r2SCANh run on In5Cs7Si6O22 in Pm, No. 6 finished: formation energy from the elements = -2.33 eV per atom
r²SCAN run on GaAuOS in P21/c, No. 14 finished: formation energy from the elements = -0.99 eV per atom
PET-OMat-S (machine-learned potential) run on Mn2Mo3Pt2Ni3 in P4/mmm finished: formation energy from the elements = -0.11 eV per atom
r²SCAN run on AcAgF4 in P4/mmm finished: formation energy from the elements = -3.35 eV per atom
r2SCAN+rVV10 run on NaAg2TcCl8 in P2/m finished: formation energy from the elements = -1.05 eV per atom
r2SCAN+rVV10 run on Sb2Te2S in Pnma finished: formation energy from the elements = -0.12 eV per atom
r²SCAN run on IrMn5Ti6 in Immm, No. 71 finished: formation energy from the elements = -0.31 eV per atom
GGA-PBEsol run on ordered Sn0.25Ge0.75 in R3m, No. 160 finished: formation energy from the elements = 0.05 eV per atom
r²SCAN run on Pt2PdZnO6 in Cmmm, No. 65 finished: formation energy from the elements = -0.86 eV per atom
LDA run on In2SeCl4 in I4/mmm, No. 139 finished: formation energy from the elements = -0.67 eV per atom
r²SCAN run on IrTa in I41/amd, No. 141 finished: formation energy from the elements = -0.57 eV per atom
PET-MAD-S 1.6 (machine-learned potential) run on Cd2ZnBe2SSe4 in Cm, No. 8, P1 ordering, 50% unlike pairs finished: formation energy from the elements = -0.83 eV per atom
r²SCAN run on Mn23C6 in Fm-3m, No. 225 finished: formation energy from the elements = 0.02 eV per atom
r²SCAN run on Zn2Ba2Si in C2/m, No. 12 finished: formation energy from the elements = -0.33 eV per atom
r²SCAN run on IrNaGe in Pnma, No. 62 finished: formation energy from the elements = -0.32 eV per atom
r²SCAN run on ZnCuZrSc in F-43m, No. 216 finished: formation energy from the elements = -0.24 eV per atom